trigonal Li₂ZrCl₆ [P3̄1m]; r2SCAN; unit cell volume (Z = 1): 196.6 Å³
rhombohedral La₈RhIr₃Au₃ [R3̄m]; r2SCAN; unit cell volume (hexagonal axes): 1334 Å³; number of formula units Z: 3
high-BaSi₂O₅; r2SCAN; volume of the unit cell: 1465 Å³; number of formula units Z: 12; volume per atom: 15.26 Å³
orthorhombic SrAgPuS₃ [Cmcm]; r2SCAN; volume of the conventional unit cell: 573.8 Å³; number of formula units Z: 4; volume per atom: 23.91 Å³
tetragonal Co₂Ni₂GeSi [P4mm]; HSE06 (remark: doubtful); unit cell volume: 73.05 Å³; number of formula units Z: 1
tetragonal Rb₂AsBr₅ [I4mm]; r2SCAN+rVV10; unit cell volume: 563.0 Å³; number of atoms in the cell: 16
orthorhombic CuIn [Imma]; PBEsol; unit-cell volume (8 atoms): 137.4 Å³
monoclinic ordered PbZr₀.₅Hf₀.₅O₃ [Cm]; SevenNet-l3i5 (machine-learned potential); volume of the conventional unit cell: 299.3 Å³; number of atoms in the cell: 20
ThIr2 [Fd-3m]; PBE; unit cell volume: 458.2 Å³; number of formula units Z: 8
fcc Ni; PBEsol; unit cell volume: 41.55 Å³; number of atoms in the cell: 4; volume per atom: 10.39 Å³
cubic Cs₈Ta₅V₃N₁₆ [P4̄3m]; r2SCAN; cell volume (Z = 1): 651.2 Å³
trigonal RbInBiH [P3m1]; MS2; cell volume V: 123.5 Å³; number of formula units Z: 1